Simulation summary

YAl3O6 (R3) by r²SCAN → volume of the unit cell (hexagonal axes, 30 atoms) 287.5 Å³, volume per atom 9.585 Å³